DFT results

| crystal | symmetry | method | result |
|---|---|---|---|
| Ti2Mn3Si | P63/mmc | r²SCAN | conventional cell volume (12 atoms) 160.2 Å³; volume per atom 13.35 Å³ |
| NbHTeS | R3m, rhombohedral | r2SCAN+rVV10 | unit cell volume (hexagonal axes) 209.5 Å³; number of atoms in the cell 12 |
| Zr6CuGa2 | P-62m | PBEsol | unit cell volume 176.0 Å³; number of atoms in the cell 9 |
| LaMo2O6 | P21, monoclinic | r2SCAN+U | unit cell volume 251.5 Å³; number of atoms in the cell 18 |
| SrSc2TiO6 | P-3m1 | r²SCAN | cell volume 130.7 Å³; number of atoms in the cell 10 |
| Co2NbGe2 | I4/mmm, tetragonal | SOGGA | unit-cell volume 134.2 Å³; number of atoms in the cell 10 |
| ScPtCoIn | F-43m | r²SCAN | cell volume V (16 atoms) 265.1 Å³ |
| SrGeP2Se6 | P21, monoclinic | r2SCAN+rVV10 | cell volume 519.8 Å³; number of formula units Z 2 |
| Sr2IrO4 | I4/mmm | PBEsol | conventional cell volume 191.9 Å³; number of formula units Z 2 |
| Cu3Pt2Ni | P3m1 | PBEsol | cell volume (6 atoms) 76.31 Å³ |
| BaCa(CO3)2 | P21/m | r²SCAN | unit cell volume (20 atoms) 266.6 Å³ |
| Ag3F8 | P21/c, monoclinic | r²SCAN | conventional cell volume (Z = 2) 298.8 Å³; volume per atom 13.58 Å³ |
| OsFe2Pt | P4/mmm, tetragonal | PBEsol | conventional cell volume (4 atoms) 51.45 Å³; volume per atom 12.86 Å³ |
| Fe2LuSi2 | I4/mmm, tetragonal | SevenNet-l3i5 (machine-learned potential) | volume of the unit cell 145.2 Å³; number of formula units Z 2 |
| Hf3ZrSe3Te5 | P3m1, trigonal | r2SCAN+D3(BJ) | volume of the unit cell 344.3 Å³; number of formula units Z 1 |
| Si4Ge3C | P-43m, cubic | optB88-vdW | cell volume V 149.0 Å³; number of atoms in the cell 8; volume per atom 18.62 Å³ |
| Pb3Hg2S4Te | Imm2, orthorhombic | HSE06 | volume of the conventional unit cell (20 atoms) 671.5 Å³ |
| LiAg2VS3Se | Cm, monoclinic | PBEsol | cell volume 409.2 Å³; number of formula units Z 2; volume per atom 25.58 Å³ |
| K5HfO3N | Pbca | r²SCAN | volume of the conventional unit cell 1702 Å³; number of atoms in the cell 80; volume per atom 21.28 Å³ |
| Mn2CuAuIn8 | P422 | PBE | cell volume V (12 atoms) 254.8 Å³ |
| CaRu2Si | Pnma, orthorhombic | r²SCAN | unit cell volume (16 atoms) 263.5 Å³ |
| KNaSmNbO5 | P4/nmm, tetragonal | r²SCAN | unit cell volume (Z = 2) 266.0 Å³ |
| NbWO4 | Cmmm, orthorhombic | LDA | unit cell volume (12 atoms) 133.7 Å³ |
| ZrMoRu2N2 | P4mm | PBE | volume of the unit cell (Z = 1) 77.59 Å³ |
| Sc2O2Te | I4/mmm | PET-OMAD-S (machine-learned potential) | cell volume 155.7 Å³; number of formula units Z 2 |
| ScCu4Sn | F-43m, cubic | r²SCAN | volume of the conventional unit cell 349.2 Å³; number of atoms in the cell 24; volume per atom 14.55 Å³ |
| CsRbTe | Pnma, orthorhombic | r²SCAN | cell volume (Z = 4) 607.2 Å³ |
| Ta2O5 | Cmmm | SevenNet-l3i5 (machine-learned potential) | conventional cell volume (Z = 2) 198.1 Å³ |
| NiSn2 | Fm-3m, cubic | r²SCAN | cell volume (12 atoms) 241.9 Å³; volume per atom 20.16 Å³ |
| TiVCSi | R3m, rhombohedral | MACE-MPA-0 (machine-learned potential) | conventional cell volume (hexagonal axes, Z = 3) 148.8 Å³ |
| InGa2Al3As4Sb2 | Cm | PBEsol | volume of the unit cell 613.6 Å³; number of atoms in the cell 24 |
| InAl3N4 | Pm, monoclinic | PBEsol | volume of the conventional unit cell 92.89 Å³; number of formula units Z 1 |